Calculated properties

Calculations on CeNi(BO3)2 in R-3 with r²SCAN+U yield an E_form of -2.68 eV atom⁻¹.

With r²SCAN+U, we obtain for LaY3Mo4O14 in P-1 a T_Curie of 128 K, a magnetic transition temperature (MFA) of 199 K, a Weiss temperature of 196 K, a spin wave (SW) bandwidth WSW of 85 meV, a magnon stiffness of 112 meV Å² and an exchange stiffness coefficient of 1.3 pJ/m.

With r²SCAN+U, we obtain for YMnF5 in C2/c a ⟨q_Bader⟩(Y) of 2.41 e, a ⟨q_Bader⟩(Mn) of 1.67 e and a ⟨q_Bader⟩(F) of -0.82 e.

Calculations on SrAl2As2 in R-3m with r²SCAN+rVV10 and r²SCAN yield a frequency ω of the strongest infrared-active mode of 283 1/cm, an intensity of the strongest infrared line of 1063 km/mol, a total IR intensity of 1531 km/mol and a maximum polar-mode LO frequency ωLO of 322 1/cm.

With r2SCAN, we obtain for Mg2RhIrO6 in R3 a net spin moment of 0.20 Bohr magnetons per atom.

Calculations on Th2Mn3Co in P6_3/mmc with r2SCAN yield a max. atomic moment of 3.54 μ_B, a μ0M of 0.00 T, an unsigned degree of spin polarisation at EF of 0.00 % and an energy gain of the FM state over the most stable alternative spin configuration of -20 meV per magnetic atom.

Calculations on Cs2NbCl2F4 in C2/m with r²SCAN+rVV10 shifted to the HSE06 gap yield a static refractive index n(0) of 1.64, an ε∞ of 2.68, a refractive index at 589 nm of 1.68, a Δn (long-wavelength limit) of 0.109, an optical anisotropy Δn (589 nm) of 0.167 and a photon energy at which the direct absorption coefficient reaches 1 μm⁻¹ of 2.22 eV.

With r2SCAN, we obtain for BaCu2As2 in I4/mmm a highest phonon energy ħω_max of 25 meV.

With r²SCAN+U+rVV10, we obtain for Sr2PbMnCl8 in P2/m an average volume per atom of 29.1 Å³ per atom.

Calculations on BaCe3S6 in P21/m with r²SCAN+rVV10 yield an average volume per atom of 26.6 Å³ per atom.

With r2SCAN, we obtain for LaScSn6 in P4/mmm a σ_abs/V for a small spherical nanoparticle in water at λ = 400–700 nm of 12 μm²/μm³ and a σ_abs/V for a small spherical nanoparticle in water at λ = 700–1350 nm of 2.8 μm²/μm³.

Calculations on Sr4Mg6F19 in I23 with r2SCAN yield a ⟨q_Bader⟩(Sr) of 1.72 e, a ⟨q_Bader⟩(Mg) of 1.78 e and a ⟨q_Bader⟩(F) of -0.92 e.

Calculations on NiB (010) (Cmcm) on a Sr4P2O (001) (I4/mmm) substrate with r²SCAN+rVV10 yield a closest atomic contact across the interface of 2.38 angstrom and a dipole potential step across the interface of 2.60 eV.

With HSE06, we obtain for a complex of an In vacancy defect and Ti at the In position (v_In–Ti_In) in bixbyite indium sesquioxide a metastable (-/0) level relative to the valence band maximum of 1.92 eV, a metastable (-/0) level's depth below the conduction band minimum of 0.68 eV, a metastable (2-/-) level relative to the valence band maximum of 1.49 eV and a metastable (2-/-) level's depth below the conduction band minimum of 1.11 eV.

Calculations on MgGa5 in P-62m with r2SCAN yield a resistivity–mean free path product along the worst axis of 7.08 ×10⁻¹⁶ Ω m².

With r²SCAN+rVV10, we obtain for CaZnAsBr in R-3m a shortest Zn–As bond length of 2.52 angstrom and a shortest Ca–Br bond length of 2.87 angstrom.

Calculations on ScGa2AlO6 in C2/c with r2SCAN yield a √⟨u_a²⟩ of Al at 298 K of 0.069 angstrom, an rms vibrational amplitude of Al in the b direction at 298 K of 0.066 angstrom, an rms thermal displacement of Al atoms parallel to c at 298 K of 0.057 angstrom, a √⟨u_a²⟩ of O at 298 K of 0.075 angstrom, an rms vibrational amplitude of O in the b direction at 298 K of 0.072 angstrom and an rms thermal displacement of O atoms parallel to c at 298 K of 0.067 angstrom.

With r²SCAN+D3(BJ), we obtain for a 2D sheet of CdHgAsBr in Pmma (2-layer stack) a conduction band minimum below the vacuum level of 4.21 eV.

With r2SCAN, we obtain for La3CuAu2 in Cmmm a bare conduction-electron plasma energy Ep of 4.96 eV, a lowest unscreened intraband plasma energy over electric-field directions of 4.76 eV, a lowest plasmon energy of 11.09 eV, a −ε′/ε″ (633 nm) of 0.18, a solar absorptance of an opaque sample of 39 % and a T_vis of a 10 nm film of 31 %.

With r²SCAN+rVV10, we obtain for C22H32CdN12O10 in P-1 a Cd 4d PDOS per atom integrated over occupied states of 10, an occupied Cd 4d band center relative to the valence band maximum of -6.06 eV, a C 2p PDOS per atom integrated over occupied states of 2.6, an occupied C 2p band center relative to the valence band maximum of -5.34 eV, an O 2p PDOS per atom integrated over occupied states of 4.9 and an occupied O 2p band center relative to the valence band maximum of -3.72 eV.

With r²SCAN+rVV10, we obtain for InSn4Te5 in R-3m an E_form of -0.30 eV atom⁻¹.

With PET-OMat-S (machine-learned potential), we obtain for MnNi5Fe2 in I4/mmm (remark: without LO-TO splitting) a highest phonon wavenumber at q = 0 (without LO–TO splitting) of 285 1/cm.

Calculations on Sr2HgO2Cl2 in C2/m with LDA yield an average volume per atom of 20.4 Å³ per atom.

Calculations on InGeTaS5 in P-1 with r2SCAN yield a compression modulus of 18 GPa.